First-principles data

r²SCAN+U predicts that the potassium cobalt gallium oxide K2CoGaO4 in C2 has a largest local moment of 2.76 μ_B, a spontaneous magnetization of 0.00 T and an energy gain of the FM state over the most stable alternative spin configuration of -229 meV per magnetic atom.